Calculated properties

With HSE06 hybrid DFT, we obtain for MnCsP (No. 129) a calculated least direct gap of 1.54 eV. Calculations on ZnIrY (No. 189) with r2SCAN meta-GGA yield a net magnetic moment of 0.00 μB/atom. With r2SCAN with HSE06 band edges, we obtain for Si on B's site in Cu2B2SeS3 (C2) (in the growth that favours it most) a formation energy with Fermi level at valence band top (charge +1) of 0.47 eV, a formation energy with Fermi level at valence band top (charge 0) of 2.65 eV and a formation energy with Fermi level at valence band top (charge -1) of 4.54 eV. With HSE06 hybrid DFT, we obtain for interfacial antimony impurity on silicon lattice sites, HfSi2(010) on Si(001) (1.69×10¹⁴/cm²) (remark: an idealized interface; the same calculation in r2SCAN failed its lab check) an electron barrier of 0.23 eV and a hole barrier of 0.93 eV. With r2SCAN shifted to the HSE06 gap, we obtain for Cu2K3O4 (No. 63) a calculated onset above band gap of 0.05 eV, an onset of direct absorption at 10 per μm of 3.30 eV, a direct absorption at 589 nm of 0.00 per μm and an efficiency of an ideal solar cell 0.5 μm thick by direct absorption of 12.6 %. Calculations on BaZnF6 (R-3m) with r2SCAN meta-GGA yield a hole mass (in the ab plane) of 2.6 m_e. Calculations on Al5Cu5Y2 (No. 47) with r2SCAN meta-GGA yield an interband ε2 (0.5 eV) of 36, an interband ε2 (0.75 eV) of 18, an interband ε2 (1 eV) of 15, an interband ε2 (1.25 eV) of 16, an interband ε2 (1.5 eV) of 19 and an interband ε2 (2 eV) of 21. Calculations on TlKB2Cl8 (No. 148) with r2SCAN+rVV10 yield an electron density of states mass of 11 m_e, an effective density of conduction states at 300 K of 8.6e+20 per cm³, a distance to the next conduction band of 0.13 eV, a hole mass of 6.8 m_e, a hole density of states mass of 13 m_e and an effective density of valence states at 300 K of 1.2e+21 per cm³. With a learned potential, harmonic, on a structure that the potential relaxed and DFT didn't, we obtain for Zn3W2O9 (P21/m) a lowest optical phonon at Γ (negative if imaginary) by a learned potential of 59 cm⁻¹, a highest phonon at Γ without the LO shift by a learned potential of 1017 cm⁻¹, a lowest phonon among the waves that double the cell (negative if imaginary) by a learned potential of 18 cm⁻¹, a most imaginary phonon (negative, or 0 if there is none) by a learned potential of 0 cm⁻¹, a top of the phonon spectrum by a learned potential of 1036 cm⁻¹ and a mean phonon frequency by a learned potential of 359 cm⁻¹. With r2SCAN+U, we obtain for Co3TeO6 (No. 146) a formation energy of -1.29 eV/atom. Calculations on PtMo2W (No. 123) with DFT (PBEsol) yield a formation energy of -0.08 eV/atom. With r2SCAN meta-GGA, we obtain for MnNiSi (Pnma) a largest atomic moment of 3.15 μB, a magnetisation of 0.99 T, a size of the spin polarisation at Fermi level of 10 % and a lead of parallel spins over the best other order of 55 meV per magnetic atom. Experiment gives it a saturation moment per atom of 0.773 μB (300 K, at 20 kOe). With r2SCAN meta-GGA, we obtain for a chromium dopant on a lutetium site (Cr_Lu) in M'-TaLuO4 (substituted fraction x = 1/4) a net spin moment of the cell of 3 μB and a largest spin moment on one atom of 2.855 μB. Calculations on ZnBa2SbP (No. 11) with r2SCAN+rVV10 yield an elastic constant (C11) of 45.6 GPa, an elastic constant (C12) of 18.3 GPa, an elastic constant (C13) of 23.3 GPa, an elastic constant (C22) of 83.0 GPa, an elastic constant (C23) of 23.5 GPa and an elastic constant (C33) of 55.5 GPa. Calculations on Ge7Te8 (P-3m1) with r2SCAN meta-GGA yield a volume of 29.9 Å³/atom. Calculations on C5H6OS (No. 19) with r2SCAN+rVV10 yield an electron mass (along a) of 1.7 m_e, an electron mass (along c) of 3.0 m_e and an electron mass (along b) of 20 m_e. Calculations on SrBi2IrO6 (P21/c) with r2SCAN meta-GGA yield a hole mass (at 11° from c) of 1.8 m_e, a hole mass (along b) of 2.3 m_e and a hole mass (at 11° from the normal to the bc plane) of 9.2 m_e. With r2SCAN meta-GGA, we obtain for NpCrCaO6 (No. 15) an energy above hull of 81 meV/atom, a cohesive energy of 5.83 eV/atom, a density of 5.90 g/cm³ and a formation energy with spin-orbit coupling of -2.866 eV/atom. Calculations on SrMg2Al2N4 (Cm) with r2SCAN meta-GGA yield an elastic constant (C46) of -0.6 GPa. With r2SCAN+rVV10, we obtain for In5Se5Cl (P21/m) a bulk modulus of 37 GPa. Calculations on PtNb2S6 (No. 12) with r2SCAN+rVV10 yield an interband ε2 (0.5 eV) of 3.5, an interband ε2 (0.75 eV) of 3.5, an interband ε2 (1 eV) of 2.1, an interband ε2 (1.25 eV) of 2.6, an interband ε2 (1.5 eV) of 4.4 and an interband ε2 (2 eV) of 5.5. Calculations on ordered Fe3Ge0.5Si0.5 (No. 123) with DFT (PBEsol) yield a resistivity at 300 K (a) of 28 μΩ cm and a resistivity at 300 K (c) of 30 μΩ cm. With r2SCAN+U, we obtain for PuFrF6 (No. 148) an energy above hull of 0.0 meV/atom and a density of 6.01 g/cm³. With r2SCAN meta-GGA, we obtain for Al6ZnRu5 (No. 71) a mean Bader basin volume (Ru) of 22.9 Å³, a mean Bader basin volume (Zn) of 14.1 Å³ and a mean Bader basin volume (Al) of 5.4 Å³.